Simulation summary

At the a dielectric-dependent hybrid + spin-orbit coupling level, the interface of Y0.5Bi0.5InO3 with La0.5Y0.5ScO3, strained to Ba0.5Pb0.5TiO3 (001) shows a VBM of Y0.5Bi0.5InO3 relative to La0.5Y0.5ScO3 of 0.764 eV, a theoretical E_g(Y0.5Bi0.5InO3) of 4.197 eV and a theoretical E_g(La0.5Y0.5ScO3) of 6.343 eV.
According to a dielectric-dependent hybrid + spin-orbit coupling, β-Al0.25In0.5Ga1.25O3/β-Al0.75In0.25GaO3 on β-Al1.25In0.5Ga0.25O3(−201) (remark: this method failed a lab check: barrier for holes) has a VBM of β-Al0.25In0.5Ga1.25O3 relative to β-Al0.75In0.25GaO3 of 0.260 eV.
According to HSE06 + spin-orbit coupling, the interface of CdZnO (Cd fraction 0.25) with CdZnO (Cd fraction 0.0625), strained to In0.3125Ga0.6875N (0001) (remark: this method failed a lab check: barrier for holes) has a VBM of Cd0.25Zn0.75O relative to Cd0.0625Zn0.9375O of 0.047 eV.
According to a dielectric-dependent hybrid + spin-orbit coupling, the interface of La0.5Bi0.5Ga0.25Sc0.75O3 with Sr0.5Pb0.5HfO3, strained to La0.5Bi0.5Ga0.25Sc0.75O3 (001) has a VBM of La0.5Bi0.5Ga0.25Sc0.75O3 relative to Sr0.5Pb0.5HfO3 of 0.068 eV, a theoretical E_g(La0.5Bi0.5Ga0.25Sc0.75O3) of 3.816 eV and a theoretical E_g(Sr0.5Pb0.5HfO3) of 3.904 eV.
At the HSE06 + spin-orbit coupling level, the interface of GeSn (Sn fraction 0.03125) with AlAs, strained to GaAs (110) shows a VBM of Ge0.96875Sn0.03125 relative to AlAs of 1.333 eV, a theoretical E_g(Ge0.96875Sn0.03125) of 0.579 eV and a theoretical E_g(AlAs) of 1.969 eV.
At the a dielectric-dependent hybrid + spin-orbit coupling level, the interface of β-(Al0.125Ga0.875)2O3 with β-(In0.125Ga0.875)2O3, strained to β-Al0.5Ga1.5O3 (010) (remark: this method failed a lab check: barrier for holes) shows a VBM of β-(Al0.125Ga0.875)2O3 relative to β-(In0.125Ga0.875)2O3 of 0.022 eV.
According to a dielectric-dependent hybrid + spin-orbit coupling, the interface of BiScO3 with SrHf0.5Sn0.5O3, strained to BiScO3 (001) has a VBM of BiScO3 relative to SrHf0.5Sn0.5O3 of 1.418 eV, a theoretical E_g(BiScO3) of 3.488 eV and a theoretical E_g(SrHf0.5Sn0.5O3) of 6.879 eV.
According to HSE06 + spin-orbit coupling, ZnSe/GaAs0.8125P0.1875 on Ge(110) has a VBM of ZnSe relative to GaAs0.8125P0.1875 of -0.887 eV, a theoretical E_g(ZnSe) of 2.319 eV and a theoretical E_g(GaAs0.8125P0.1875) of 1.440 eV.
According to a dielectric-dependent hybrid + spin-orbit coupling, the interface of YAl0.25In0.75O3 with Sr0.5Pb0.5TiO3, strained to Sr0.5Pb0.5TiO3 (001) has a VBM of YAl0.25In0.75O3 relative to Sr0.5Pb0.5TiO3 of -0.868 eV, a theoretical E_g(YAl0.25In0.75O3) of 5.331 eV and a theoretical E_g(Sr0.5Pb0.5TiO3) of 2.560 eV.
At the a dielectric-dependent hybrid + spin-orbit coupling level, the interface of SrZrO3 with BiAl0.5Y0.5O3, strained to BiAl0.5Y0.5O3 (001) shows a VBM of SrZrO3 relative to BiAl0.5Y0.5O3 of -0.991 eV, a theoretical E_g(SrZrO3) of 5.908 eV and a theoretical E_g(BiAl0.5Y0.5O3) of 3.608 eV.
According to a dielectric-dependent hybrid + spin-orbit coupling, the interface of Ba0.5Sr0.5Zr0.25Sn0.75O3 with SrSnO3, strained to KNbO3 (001) has a VBM of Ba0.5Sr0.5Zr0.25Sn0.75O3 relative to SrSnO3 of 0.102 eV, a theoretical E_g(Ba0.5Sr0.5Zr0.25Sn0.75O3) of 5.29 eV and a theoretical E_g(SrSnO3) of 4.49 eV.